Q: What does DFT (r2SCAN) give for K3PuV2O8 (P-3m1)?
A: The cell volume (14 atoms) is 234.6 Å³ and the volume per atom is 16.76 Å³.

Q: What does HISS give for NaZnCl3 (R-3)?
A: The cell volume (hexagonal axes) is 665.7 Å³ and the number of atoms in the cell is 30.

Task: estimate the DFT (r2SCAN) result for Ce3Mn4Ge4 (Immm).
Answer: cell volume (Z = 2) 444.0 Å³ and volume per atom 20.18 Å³

Task: estimate the PBEsol, at 300 K with vibrations, on the crystal relaxed again in that result for Ni (Fm-3m).
Answer: cell volume (4 atoms) 42.00 Å³

Task: estimate the r2SCAN+U result for Tutton's salt Cs2Mn(SO4)2·6H2O.
Answer: cell volume (62 atoms) 742.1 Å³

Task: estimate the MACE-MPA-0 (machine-learned potential) result for Zn2HfSiO6 (R3).
Answer: cell volume (hexagonal axes) 317.0 Å³ and number of formula units Z 3

Task: estimate the DFT (r2SCAN) result for MgAg2SnTe4 (I-42m).
Answer: cell volume (Z = 2) 538.6 Å³

Task: estimate the SCAN result for Mo (Fm-3m).
Answer: cell volume (4 atoms) 63.23 Å³

Task: estimate the SCAN+rVV10 result for B3 LiCl.
Answer: cell volume (8 atoms) 158.9 Å³

Q: What does DFT-PBE give for Sn2GeSi9 (P31m)?
A: The cell volume (Z = 1) is 276.0 Å³.

Task: estimate the PET-OMat-S (machine-learned potential) result for HgAuBi2As2 (Pm).
Answer: cell volume 164.5 Å³ and number of formula units Z 1

Q: What does DFT-PBE give for CaMgGe (F-43m)?
A: The cell volume is 313.4 Å³ and the number of formula units Z is 4.

Task: estimate the DFT-PBEsol result for Pt (Fm-3m).
Answer: cell volume 60.12 Å³ and number of atoms in the cell 4

Q: What does DFT (r2SCAN) give for NaRh2O3(OH) (P21/m)?
A: The cell volume is 159.8 Å³ and the number of formula units Z is 2.

Q: What does DFT-PBEsol give for IrCo2AlGa2 (I4mm)?
A: The cell volume is 292.0 Å³ and the number of atoms in the cell is 24.

Task: estimate the DFT (r2SCAN) result for Sc5Te4Se4 (P-1).
Answer: cell volume (39 atoms) 1083 Å³

Task: estimate the TM result for Zr3TiC (Pm-3m).
Answer: cell volume 93.89 Å³ and number of formula units Z 1

Q: What does PET-OMat-S (machine-learned potential) give for MgTi2Rh3 (P4/mmm)?
A: The cell volume is 90.81 Å³, the number of atoms in the cell is 6 and the volume per atom is 15.13 Å³.

Q: What does vdW-DF-cx give for γ-TiCu?
A: The cell volume is 55.61 Å³, the number of atoms in the cell is 4 and the volume per atom is 13.90 Å³.

Task: estimate the DFT (r2SCAN) result for elpasolite Cs2KFeF6.
Answer: cell volume (Z = 4) 738.4 Å³ and volume per atom 18.46 Å³

Q: What does hybrid DFT (HSE06) give for LiFeI4 (I-4)?
A: The cell volume is 517.6 Å³ and the number of atoms in the cell is 12.

Task: estimate the r2SCAN+rVV10 result for LiAg2SbS4 (Pmn21).
Answer: cell volume (16 atoms) 367.8 Å³ and volume per atom 22.99 Å³

Task: estimate the DFT (r2SCAN) result for Ti3FeN (Pm-3m).
Answer: cell volume 67.55 Å³, number of atoms in the cell 5 and volume per atom 13.51 Å³

Q: What does SevenNet-l3i5 (machine-learned potential) give for HfPdCuIn (F-43m)?
A: The cell volume is 275.5 Å³ and the number of atoms in the cell is 16.